Simulation summary

When YPt2Si2 (Fmmm) is calculated with r²SCAN, the N(EF) with SOC is 0.37 per eV per atom and the cohesive energy including spin-orbit coupling is 5.82 eV atom⁻¹. When In3AgPtIrY3 (P-6) is calculated with r²SCAN, the orbital-resolved DOS at EF for Y 4d (eV⁻¹ per Y atom) is 0.81, the orbital-resolved DOS at EF for Ir 5d (eV⁻¹ per Ir atom) is 0.41, the orbital-resolved DOS at EF for Pt 5d (eV⁻¹ per Pt atom) is 0.18, the orbital-resolved DOS at EF for Ag 4d (eV⁻¹ per Ag atom) is 0.050, the orbital-resolved DOS at EF for In 5s (eV⁻¹ per In atom) is 0.032 and the orbital-resolved DOS at EF for In 5p (eV⁻¹ per In atom) is 0.61.